Simulation summary

With r2SCAN+rVV10, we obtain for trigonal Cd2Al4Cr6Te15 in P31m a cell volume V of 781.1 Å³ and a number of formula units Z of 1.

Calculations on tetragonal FeTi2Si2 in P4/mbm with DFT (PBEsol) yield a unit-cell volume of 136.0 Å³ and a number of formula units Z of 2.

With DFT (PBEsol), we obtain for Mg2Si in Fm-3m a conventional cell volume (12 atoms) of 253.0 Å³.

Calculations on triclinic MoSe6ICl6 in P-1 with r2SCAN+U+rVV10 yield a cell volume of 383.2 Å³, a number of formula units Z of 1 and a volume per atom of 27.37 Å³.

Calculations on orthorhombic LaNi12B6 in Cmc21 with PBE+D3 yield a unit cell volume (76 atoms) of 766.8 Å³.

With PET-OMAD-S (machine-learned potential), we obtain for rhombohedral Ca2RuZn3 in R-3m a conventional cell volume (hexagonal axes, 18 atoms) of 326.4 Å³.

With rev-vdW-DF2, we obtain for hexagonal ordered Sc1.5Ga0.5YN3 in P-6m2 a volume of the unit cell (12 atoms) of 172.8 Å³.

Calculations on MgCuGa in Amm2 with DFT (r2SCAN) yield a cell volume (24 atoms) of 372.0 Å³ and a volume per atom of 15.50 Å³.